r2SCAN+rVV10 with HSE06 band edges predicts that Eu on Ge's site in Ge4Se3S in P-1 (site 2i at 0.24 0.87 0.38, in the growth that favours it most) has a formation energy with Fermi level in mid gap of 0.52 eV.

r2SCAN gives B interstitial migration in zincblende CdTe in F-43m, no. 216 (1+ charge state) a migration barrier (in all three dimensions) of 0.73 eV.

MACE-MPA-0 (machine-learned potential) gives SnZrAg2Y2S8 in C2/m, no. 12 a formation energy of -1.18 eV/atom.

r2SCAN+SOC predicts that conduction-band electrons in AgBaSeF in P4/nmm, no. 129 has a highest power factor over relaxation time (300 K) of 2.3 ×10¹⁰ W/(m K² s), a highest power factor over relaxation time (600 K) of 6.1 ×10¹⁰ W/(m K² s) and a highest power factor over relaxation time (900 K) of 10 ×10¹⁰ W/(m K² s).

HSE06@PBE gives SnHf2SiO8 in Imm2, no. 44 a computed band gap of 4.41 eV.

PBEsol predicts that Nb2Te2S in C2/m, no. 12 has a volume of 21.4 Å³/atom.

r2SCAN predicts that Rh7La3Sb4 in C2/m, no. 12 has a states at Fermi level with spin-orbit coupling of 0.53 per eV per atom.

r2SCAN gives La2PdCu3Zn4 in P-4m2 an electrons per atom (filled shells, Cu 3d) of 9.8, a band centre from the Fermi level (filled shells, Cu 3d) of -3.12 eV, an electrons per atom (filled shells, Zn 3d) of 10 and a band centre from the Fermi level (filled shells, Zn 3d) of -7.36 eV.

PBEsol+DMFT gives Heusler GaMnCo2 (uniaxial [110] strain of -0.8%) a largest lasting moment of a d shell in the paramagnet of 3.214 μB and a largest instantaneous moment of a d shell of 3.441 μB.

r2SCAN predicts that NbV4Fe5 in P4/mmm (remark: doubtful) has a transverse speed of sound in a polycrystal of 3.353 km/s and an elastic Debye temperature of 469.1 K.

r2SCAN predicts that TaRuSrO6 in P312, no. 149 has a distance to the next valence band of its spin of 0.12 eV.

r2SCAN gives Fe12SrB6 in R-3m, no. 166 a plasma frequency of 3.08 eV, a rms Fermi velocity of 2.82 ×10⁵ m/s, a resistivity times mean free path of 16.9 ×10⁻¹⁶ Ω m², a lowest plasma frequency of 3.06 eV, a highest plasma frequency of 3.14 eV and a resistivity times mean free path along best axis of 15.1 ×10⁻¹⁶ Ω m².

r2SCAN+U predicts that Pb2CoWO6 in C2/m has an electron density of states mass of 1.3 m_e, an effective density of conduction states at 300 K of 3.9e+19 per cm³, a distance to the next conduction band of its spin of 0.22 eV, a hole mass of 2.7 m_e, a hole density of states mass of 3.9 m_e and an effective density of valence states at 300 K of 2e+20 per cm³.

r2SCAN+rVV10 gives InF3(0001) (R-3c) with a ZrH2(101) (I4/mmm) overlayer, fit 2 a shortest distance across of 2.16 Å and an interface dipole of -1.13 eV.

r2SCAN+SOC gives conduction-band electrons in Mg2BaLi2Ge2 in R-3m, no. 166 (remark: The undoped crystal's own electrons and holes change the coefficient by 10 μV/K or more up to 10²⁰ per cm³ at 300 K, up to 10²⁰ at 600 K and up to 10²⁰ at 900 K, and the second set's often at heavier doping and lower temperature too. Those values hang on the overlap, and on giving electrons and holes the same relaxation time. r2SCAN can close a real gap. HSE06 gives these bands no gap) a highest power factor over relaxation time (300 K) of 7.1 ×10¹⁰ W/(m K² s), a highest power factor over relaxation time (600 K) of 21 ×10¹⁰ W/(m K² s) and a highest power factor over relaxation time (900 K) of 37 ×10¹⁰ W/(m K² s).

r2SCAN predicts that InZnPS in R3m, no. 160 has a highest phonon frequency of 382 cm-1, a highest longitudinal phonon frequency at gamma of 366 cm-1, a mean phonon frequency of 202 cm-1, a Debye temperature of the mean phonon frequency of 388 K, a widest phonon gap of 14 cm-1 and a zero point energy of 37.6 meV/atom.

r2SCAN predicts that WMgCa2O6 in P2_1/c, no. 14 has a hole mass (at 7° from the normal to the bc plane) of 6.4 m_e, a hole mass (at 7° from c) of 16 m_e and a hole mass (along b) of 20 m_e.

r2SCAN+rVV10 shifted to the HSE06 gap predicts that PtTeCl2 in P-1 has a computed onset above band gap of 0.15 eV, an onset of direct absorption at 10 per μm of 2.39 eV, a direct absorption at 589 nm of 1.5 per μm and an efficiency of an ideal solar cell 0.5 μm thick by direct absorption of 20.8 %.

r2SCAN gives YZr5O12 in P1 an other spins edge below the valence band top of 0.07 eV and an other spins edge above the conduction band bottom of 3.35 eV.

r2SCAN gives Ga2GeO4F2 in Pnma, no. 62 a field gradient Vzz (Ga) of -2.23 ×10²¹ V/m², a field gradient's asymmetry (Ga) of 0.24, a quadrupole coupling size (Ga) of 9.20 MHz, a highest NQR line (Ga) of 4.65 MHz, a field gradient Vzz (Ge) of -1.20 ×10²¹ V/m² and a field gradient's asymmetry (Ge) of 0.85.

HSE06 predicts that SrGa2As2O7 in R32 has a computed least direct gap of 5.52 eV and a computed band gap with spin-orbit coupling of 5.38 eV.

r2SCAN+U predicts that NpPb2KBr8 in P2/m, no. 10 has a computed band gap of 2.59 eV.

r2SCAN+SOC predicts that hole transport in SnBa2S4 in P2_1/c, no. 14 has a highest power factor over relaxation time (300 K) of 7.1 ×10¹⁰ W/(m K² s), a highest power factor over relaxation time (600 K) of 6.6 ×10¹⁰ W/(m K² s) and a highest power factor over relaxation time (900 K) of 5.8 ×10¹⁰ W/(m K² s).

r2SCAN predicts that In4PdMg in I4/mcm, no. 140 has a wavelength (dip in reflectance) of 700 nm and a reflectance (dip in reflectance) of 69 %.